{"formula": "GaVO4", "sg": "Cmcm", "xc": "HSE03", "theoretical smallest direct gap [eV]": 4.718, "hole mass (harmonic mean over directions) [m_e]": 1.749}
{"formula": "Li₂SrGeS₄", "sg": "I4̄2m", "xc": "r2SCAN shifted to the HSE06 gap", "refractive index at 589 nm (across c)": 2.23, "refractive index at 589 nm (along c)": 2.21}
{"formula": "BaAu₆Si₂", "sg": "P4/mmm", "xc": "r2SCAN", "states at the Fermi level per eV per atom of its element (Ba 5d)": 0.38, "states at the Fermi level per eV per atom of its element (Au 5d)": 0.056, "states at the Fermi level per eV per atom of its element (Si 3p)": 0.28}
{"formula": "LaAu₂AlSi", "sg": "P4/nmm", "xc": "r2SCAN", "wavelength (dip in reflectance) [nm]": 740, "reflectance (dip in reflectance) [%]": 44}
{"formula": "amorphous 45ZrO₂-36HfO₂-19MgO (mol%)", "xc": "r2SCAN+rVV10", "remark": "a learned potential made the glass", "harmonic heat capacity (100 K) [J/(g K)]": 0.149, "harmonic heat capacity (150 K) [J/(g K)]": 0.232, "harmonic heat capacity (200 K) [J/(g K)]": 0.298, "harmonic heat capacity (250 K) [J/(g K)]": 0.347, "harmonic heat capacity (300 K) [J/(g K)]": 0.382, "harmonic heat capacity (400 K) [J/(g K)]": 0.427}
{"formula": "Hg₂CdSe₃", "sg": "Cc", "case": "selenium-site vacancy, Wyckoff site 4a, (x, y, z) = (0.37, 0.42, 0.12), atomic chemical potentials minimizing the defect formation energy", "xc": "r2SCAN+rVV10 with HSE06 band edges", "remark": "further charges may be stable", "formation energy with Fermi level in mid gap [eV]": 0.52}
{"formula": "Cd₂Nb₂O₇", "sg": "Fd3̄m", "xc": "HSEsol", "magnetic moment [μB per atom]": 0.00}
{"formula": "K2CdNpO6", "sg": "Fm-3m", "xc": "r2SCAN", "net spin moment (with spin-orbit coupling) [μB per formula unit]": 0.35}
{"formula": "LaPd2Ga", "sg": "R-3m", "case": "In substituting for Ga, 1 in 8", "xc": "r2SCAN", "substitution energy [eV]": 0.25}
{"formula": "BaSrNi₄Ge₂", "sg": "P6̄m2", "xc": "r2SCAN", "absorption of a small sphere in water (400 to 700 nm) [μm²/μm³]": 27, "absorption of a small sphere in water (700 to 1350 nm) [μm²/μm³]": 7.1}
{"formula": "Y₂Ru₂Si", "sg": "C2/c", "xc": "r2SCAN", "volume [Å³ per atom]": 19.6}
{"formula": "Cs₂Li₂ThSe₄", "sg": "C2/m", "case": "neutral lithium-site vacancy, 27-atom host supercell, chemical potentials taken from the elemental phases", "xc": "PBEsol", "formation energy [eV]": 3.25}
{"formula": "LiGdO₂", "sg": "Pnma", "case": "for T = 300 K", "xc": "r2SCAN", "median free path (heat carriers) [nm]": 39, "median speed (heat carriers) [km/s]": 2.8, "median lifetime (heat carriers) [ps]": 12}
{"formula": "Ca3Al3NbSi2O14", "sg": "P321", "case": "F on O's site, site 2d at 1/3 2/3 0.78, in the growth that favours it most", "xc": "r2SCAN with HSE06 band edges", "remark": "further charges may be stable", "formation energy with Fermi level at valence band top (charge +1) [eV]": -3.06, "formation energy with Fermi level at valence band top (charge 0) [eV]": 1.29, "formation energy with Fermi level at valence band top (charge -1) [eV]": 7.76}
{"formula": "CrSCl", "sg": "Pmmn", "case": "-0.5% biaxial strain in the (001) plane", "xc": "rev-vdW-DF2", "hole mass (harmonic mean over directions) [m_e]": 0.392, "largest spin moment on one atom [μB]": 2.878, "magnetocrystalline anisotropy (positive for an easy axis) [meV/atom]": -0.011, "magnetocrystalline anisotropy per volume (positive for an easy axis) [MJ/m³]": -0.087, "orbital moment of the most magnetic element [μB]": -0.021, "energy relative to the unstrained cell [meV/atom]": 0.533}
{"formula": "RbGa(SeO3)(SeO4)", "sg": "R-3m", "xc": "r2SCAN", "electron mass (in the ab plane) [m_e]": 0.38, "electron mass (along c) [m_e]": 5.0}
{"formula": "Li₂TaNbO₆", "sg": "Amm2", "case": "(001)-plane biaxial strain: -0.5%", "xc": "PBEsol", "lowest optical phonon at the zone centre (negative if imaginary) [cm⁻¹]": 62.81, "mean lattice thermal conductivity at 300 K [W/(m K)]": 4.481, "mean lattice thermal conductivity at 300 K with a single isotope of each element [W/(m K)]": 4.522}
{"formula": "LaVSi3", "sg": "P63/mmc", "xc": "r2SCAN", "elastic constant (C11) [GPa]": 242, "elastic constant (C12) [GPa]": 65.0, "elastic constant (C13) [GPa]": 31.3, "elastic constant (C33) [GPa]": 162, "elastic constant (C44) [GPa]": 74.1}
{"formula": "MgIn₂HfO₆", "sg": "R3", "xc": "r2SCAN", "remark": "without LO-TO splitting", "highest zone-center phonon [cm⁻¹]": 669}
{"formula": "Sr₂AuAs₂", "sg": "C2/m", "xc": "HSE06", "theoretical band gap with spin-orbit coupling [eV]": 0.00}
{"formula": "Y₃RuAg", "sg": "C2/m", "xc": "r2SCAN", "colour CIELAB (L*)": 76, "colour CIELAB (a*)": 1, "colour CIELAB (b*)": 0.00, "colour CIELAB (C*)": 1}
{"formula": "Bi2CmO4Cl", "sg": "P4/mmm", "xc": "HSE06", "theoretical least direct gap [eV]": 1.65}
{"formula": "PrRh₃C", "sg": "Pm3̄m", "case": "(110) facet, half a plane of Rh termination above PrRhC", "xc": "r2SCAN", "outer atoms move out from slab middle (Rh) [Å]": -0.26}
{"formula": "ordered Mg₀.₅Hg₀.₅Te", "sg": "R3m", "xc": "r2SCAN with spin–orbit coupling", "remark": "The undoped crystal's own electrons and holes change the coefficient by 10 μV/K or more up to 10¹⁸ per cm³ at 600 K and up to 10¹⁹ at 900 K, and the second set's often at heavier doping and lower temperature too. Those values, of which some even have their sign reversed, hang on the gap, and on giving electrons and holes the same relaxation time. r2SCAN usually makes a gap too narrow. HSE06 gives these bands a gap of 0.74 eV", "undoped carriers of each sign (300 K) [per cm³]": 5.9e+14, "undoped carriers of each sign (600 K) [per cm³]": 1.2e+17, "undoped carriers of each sign (900 K) [per cm³]": 1e+18}
{"formula": "cubic nickel monoaluminide (110)/cubic zirconium carbide (100)", "xc": "r2SCAN+rVV10", "work of separation [J/m²]": 2.16, "shortest distance across [Å]": 1.96, "contact potential [eV]": 0.74}
{"formula": "C11H12O4", "sg": "P-1", "xc": "r2SCAN+rVV10", "energy above hull [meV/atom]": 205, "cohesive energy [eV/atom]": 4.92, "density [g/cm³]": 1.48}
{"formula": "LaMgPdCu", "sg": "R3m", "xc": "r2SCAN", "quadrupole coupling size (Mg) [MHz]": 13.0, "highest NQR line (Mg) [MHz]": 3.91, "field gradient Vzz (Pd) [×10²¹ V/m²]": 9.03, "field gradient's asymmetry (Pd)": 0.00, "quadrupole coupling size (Pd) [MHz]": 144, "highest NQR line (Pd) [MHz]": 43.2}
{"formula": "Pd₃AuAl₄", "sg": "R3", "xc": "r2SCAN", "field gradient Vzz (Pd) [×10²¹ V/m²]": -1.53, "field gradient's asymmetry (Pd)": 0.68, "quadrupole coupling size (Pd) [MHz]": 24.4, "highest NQR line (Pd) [MHz]": 6.79}
{"formula": "InTiTaO₆", "sg": "P3̄1c", "xc": "r2SCAN", "bulk over shear modulus": 2.11, "longitudinal sound speed [km/s]": 6.59, "transverse sound speed [km/s]": 3.55, "mean sound speed [km/s]": 3.96, "Debye temperature [K]": 521, "minimum lattice thermal conductivity [W/(m K)]": 1.5}
{"formula": "BaMgSi", "sg": "Pnma", "xc": "r2SCAN with spin–orbit coupling", "remark": "The undoped crystal's own electrons and holes change the coefficient by 10 μV/K or more up to 10¹⁸ per cm³ at 300 K, up to 10¹⁹ at 600 K and up to 10²⁰ at 900 K, and the second set's often at heavier doping and lower temperature too. Those values hang on the gap, and on giving electrons and holes the same relaxation time. r2SCAN usually makes a gap too narrow. HSE06 gives these bands a gap of 0.37 eV", "undoped Seebeck coefficient with scattering by density of states (300 K) [μV/K]": -170, "undoped Seebeck coefficient with scattering by density of states (600 K) [μV/K]": -124, "undoped Seebeck coefficient with scattering by density of states (900 K) [μV/K]": -74}
{"formula": "Sn₃AsSe₂", "sg": "C2/c", "xc": "r2SCAN+rVV10", "unscreened plasma energy of free electrons [eV]": 4.51, "least unscreened plasma energy over polarisations [eV]": 4.37, "lowest plasmon [eV]": 15.80, "sunlight absorbed by an opaque piece [%]": 39, "daylight through a 10 nm film [%]": 8, "width of hyperbolic range [eV]": 0.00}
{"formula": "ScMgPt₆", "sg": "P4/mmm", "xc": "r2SCAN", "unscreened plasma energy of free electrons [eV]": 5.44, "least unscreened plasma energy over polarisations [eV]": 5.09, "lowest plasmon [eV]": 20.92, "sunlight absorbed by an opaque piece [%]": 37, "daylight through a 10 nm film [%]": 14, "width of hyperbolic range [eV]": 0.00}